First-principles data

| Formula | Symmetry | Theory | Conventional cell volume (Z = 4) [Å³] |
|---|---|---|---|
| Cs2CuYCl6 | Fm-3m | PET-MAD-S 1.6 (machine-learned potential) | 1123 |